Crystal	Space group	Case	Method	Remark	Result	lab value
Ta5NbRu4	C2/m	-	r²SCAN	-	color coordinate L* 82; colour parameter a* 0.00; b* coordinate in CIELAB colour space 0.00; chroma C* 0.00	-
wolframite-type manganese molybdate	P2/c	-	r2SCAN+U+rVV10	-	ΔEf -2.07 eV per atom	MnMoO4 (C2/m): formation enthalpy = -290.7 kcal/mol, or -2.101 eV/atom (298 K)
Na6BeS4	P63mc	at 300 K	r²SCAN	-	phonon frequency below which 50% of the heat is carried 51 cm⁻¹; phonon frequency below which 90% of the heat is carried 159 cm⁻¹	-
PtAs₂(100) with a ThOS(001) overlayer	-	-	r2SCAN+rVV10	-	smallest cross-interface atomic separation 2.34 Å	-
Cs2 Mo3 O12 Se1	P6₃	-	r²SCAN	-	m*_DOS (electrons) 15 m0; effective density of states in the conduction band at 300 K 1.5e+21 per cm³; E_CB2 − E_CB1 0.00 eV; valence-band hole effective mass 30 m0; mdh* 14 m0; effective density of states at the valence band edge at 300 K 1.3e+21 per cm³	-
monoclinic copper(II) oxide	-	temperature: 100	Boltzmann equation in r2SCAN+U	-	mean phonon Γ/ω at 100 K (r2SCAN+U BTE) 0.10 %; off-diagonal share of the phonon thermal conductivity at 100 K in an r2SCAN+U BTE calculation 0.02 %	-
Ti-V-Mn-Co compound TiVMnCo	F-43m	-	r²SCAN	-	ΔEf -0.18 eV per atom	-
MgPb₂Zn₂S₅ (magnesium lead zinc sulfide)	R3m	-	PBEsol	without LO-TO splitting	ω_max(Γ) 312 cm⁻¹	-
Ge2 Ni2 Sc1 Si1	I4/mmm	-	r²SCAN	-	density of electronic states at εF 0.46 per eV per atom	-
Y-Mg-Au compound YMg₄Au₅	P4/mmm	-	r²SCAN	-	intraband plasma frequency 6.73 eV; √⟨v_F²⟩ 9.51 ×10⁵ m/s; figure of merit ρ0λ 10.9 ×10⁻¹⁶ Ω m²; lowest plasma frequency ωp 6.23 eV; largest principal plasma frequency 6.97 eV; resistivity–mean free path product along the best axis 10.1 ×10⁻¹⁶ Ω m²	-
LaAgZnAs₂ (lanthanum silver zinc arsenide)	P3m1	(11-20) face, LaAgZnAs₂ termination above LaAgZnAs₂	r²SCAN	-	surface energy σ 0.75 J/m^2	-
Ga2 Ge1 O4	Ama2	free carriers (electrons)	HSE06 + SOC	-	Seebeck coefficient at 600 K and a carrier concentration of 1e+18 cm⁻³ -744 μV K⁻¹; Seebeck coefficient at 600 K and a carrier concentration of 1e+19 cm⁻³ -546 μV K⁻¹; Seebeck coefficient at 600 K and a carrier concentration of 1e+20 cm⁻³ -351 μV K⁻¹; Seebeck coefficient at 600 K and a carrier concentration of 1e+21 cm⁻³ -175 μV K⁻¹	-